We ran derived from AMSET without the carriers' screening of phonons (r2SCAN's bands fitted to HSE06's, with spin-orbit coupling), and from the phonons' Boltzmann equation (r2SCAN) on tetragonal CuAu3Ga2Al2Te8 (space group P-4) (temperature: 900, bands: hse06, carriers: holes, doping: 19) and found that its peak figure of merit with holes at 900 K for the lattice scaled from 300 K is 4.32.